We ran r2SCAN+U on K3Ni2O4 (Cmcm) (remark: the magnetic order is undecided) and found that its magnetic moment per formula unit is 1.00 μB.
When YCuZnP2 (P3m1) is calculated with r²SCAN, the magnetic moment per formula unit is 0.00 μB.
When La5Tl2 (Pnma) is calculated with r²SCAN, the magnetic moment per formula unit is 0.39 μB.
When β-FeB is calculated with PBEsol+SOC, the magnetic moment per formula unit is 1.12 μB.